First-principles data

Task: estimate the PET-OMAD-S (machine-learned potential) result for ScAl3B8 in P6/mmm.
Answer: mean linear thermal expansion coefficient at 300 K 9.757 10⁻⁶/K, mean Grüneisen parameter at 300 K 1.732, heat capacity at constant pressure at 300 K 192.2 J/(mol K) and entropy at 298.15 K 141.4 J/(mol K)

Task: estimate the r²SCAN result for δ-tungsten mononitride (WN) in P-6m2.
Answer: mean linear thermal expansion coefficient at 300 K 9.511 10⁻⁶/K, mean Grüneisen parameter at 300 K 3.321, heat capacity at constant pressure at 300 K 43.50 J/(mol K) and entropy at 298.15 K 51.00 J/(mol K)

Task: estimate the r²SCAN result for rock-salt YAs in Fm-3m.
Answer: mean linear thermal expansion coefficient at 300 K 9.543 10⁻⁶/K, mean Grüneisen parameter at 300 K 1.481, heat capacity at constant pressure at 300 K 48.10 J/(mol K) and entropy at 298.15 K 67.60 J/(mol K)

Q: What does PET-OMAD-S (machine-learned potential) give for LaPd2As2 in Fmmm?
A: The mean linear thermal expansion coefficient at 300 K is 18.76 10⁻⁶/K, the mean Grüneisen parameter at 300 K is 2.880, the heat capacity at constant pressure at 300 K is 126.45 J/(mol K) and the entropy at 298.15 K is 213.25 J/(mol K).